## pretulite (ScPO4), scandium monovacancy (V_Sc)
r2SCAN with HSE06 band edges results
300 K emission peak width (FWHM) for capture of a CBM electron by the -2 charge state: 0.79 eV

## Cs3Fe2Br9 in P6_3/mmc, #194
r2SCAN+U+rVV10 and HSE06 results
ion-clamped dielectric constant: 3.62
ionic dielectric constant: 2.99
index of refraction (n): 1.90
double refraction: 0.035
sub-bandgap reflectance: 0.097
electronic polarisability: 50.8 Å³ per formula unit